Calculated properties

formula	space group	theory	result
Y$_{8}$SiTe$_{3}$S$_{3}$	R$\bar{3}$m	r2SCAN+rVV10	formation energy relative to the convex hull 51 meV per atom; cohesive energy 5.44 eV/atom; density of states at the Fermi energy 0.40 per eV per atom; unrenormalised electronic heat capacity coefficient 14.2 mJ/(mol K²); density 5.16 g/cm³; formation enthalpy with spin-orbit coupling -1.680 eV/atom
Pd3AuZn6	P21/m	r2SCAN	formation energy relative to the convex hull 27 meV per atom; cohesive energy 2.86 eV/atom; density of states at the Fermi energy 0.30 per eV per atom; unrenormalised electronic heat capacity coefficient 7.1 mJ/(mol K²); density 10.52 g/cm³; formation enthalpy with spin-orbit coupling -0.410 eV/atom
Ti$_{2}$Mn$_{3}$Ge	P6$_{3}$/mmc	r2SCAN	formation energy relative to the convex hull 59 meV per atom; cohesive energy 4.11 eV/atom; density of states at the Fermi energy 0.58 per eV per atom; unrenormalised electronic heat capacity coefficient 8.28 mJ/(mol K²); density 6.51 g/cm³
CaAu$_{8}$Sn$_{3}$	R3m	r2SCAN	formation energy relative to the convex hull 112 meV per atom; cohesive energy 3.44 eV/atom; density of states at the Fermi energy 0.28 per eV per atom; unrenormalised electronic heat capacity coefficient 7.8 mJ/(mol K²); density 13.13 g/cm³; formation enthalpy with spin-orbit coupling -0.173 eV/atom